First-principles data

Q: What does HSE06 give for CuAsS (space group P-3m1, No. 164)?
A: The lowest ω_opt(Γ) (< 0 if imaginary) is 54.20 cm-1.

Task: estimate the r2SCAN+rVV10 result for tetragonal CoGa3(001)/tetragonal BiOCl(001).
Answer: smallest cross-interface atomic separation 2.79 Å

Q: What does r2SCAN+D3(BJ) give for Na2AgAsSe4 (space group I-4, No. 82)?
A: The average electron effective mass is 2.93 m0.

Q: What does r2SCAN give for Y2Ni2GaAl (space group Pm, No. 6)?
A: The 4p orbital population per Ga atom (occupied states) is 2.4, the barycentre of the filled part of the Ga 4p band referenced to the Fermi energy is -2.58 eV, the 3p orbital population per Al atom (occupied states) is 2.3 and the barycentre of the filled part of the Al 3p band referenced to the Fermi energy is -2.65 eV.

Q: What does HSE06 + spin-orbit coupling give for hole transport in tetragonal zirconium oxide sulfide?
A: The thermopower S with 1e+18 carriers/cm³ at 300 K is 438 μV/K, the thermopower S with 1e+19 carriers/cm³ at 300 K is 250 μV/K, the thermopower S with 1e+20 carriers/cm³ at 300 K is 116 μV/K and the thermopower S with 1e+21 carriers/cm³ at 300 K is 34 μV/K.

Task: estimate the r2SCAN+rVV10 result for Tl2MgUTe4 (space group P2/m).
Answer: U spin moment magnitude (with SOC) 2.08 μ_B

Q: What does r2SCAN give for the (010) surface of Mg2Nb2O7 (space group C2/m) (ending in MgO2 over Nb2O3)?
A: The mean in-plane tensile surface stress is 1.0 N/m.

Q: What does r2SCAN+U give for oxovanadium(IV) sulfate (space group P-1, No. 2)?
A: The nearest-neighbour bond length d(S–O) is 1.45 Å and the nearest-neighbour bond length d(V–O) is 1.63 Å.

Task: estimate the r2SCAN+rVV10 result for germanium disulphide (space group Ibam, No. 72).
Answer: density of states effective mass for electrons 0.64 m0, 300 K effective density of conduction-band states N_C 1.3e+19 cm⁻³, energy separation to the next conduction band 1.76 eV, hole eff. mass 2.2 m0, hole DOS mass m_dh 3.3 m0 and effective valence band density of states (300 K) 1.5e+20 cm⁻³

Q: What does r2SCAN+U give for CaCr2(P2O7)2 (space group P1, No. 1)?
A: The 3d orbital population per Cr atom (occupied states) is 4.0, the VBM-referenced center of mass of the occupied Cr 3d partial DOS is -2.38 eV, the 3p orbital population per P atom (occupied states) is 1.1, the VBM-referenced center of mass of the occupied P 3p partial DOS is -6.06 eV, the 2p orbital population per O atom (occupied states) is 5.0 and the VBM-referenced center of mass of the occupied O 2p partial DOS is -3.64 eV.

Q: What does mBEEF give for RuTi2O6 (space group P312, No. 149) ((0001) in-plane biaxial strain of +1.5%)?
A: The near-Fermi-level density of states (DOS, window half-width ≈ 0.2 eV) is 0.314 states/eV per atom, the spin polarization near the Fermi level is -99.59 % and the highest spin magnetic moment among all atomic sites is 1.379 μ_B.

Q: What does r2SCAN+rVV10 give for K2ThSe3 (space group C2/m, No. 12)?
A: The energy above the convex hull is 0.0 meV per atom, the crystal binding energy relative to isolated atoms is 4.57 eV atom⁻¹, the theoretical density is 4.76 g/cm^3 and the heat of formation with spin-orbit effects included is -1.852 eV atom⁻¹.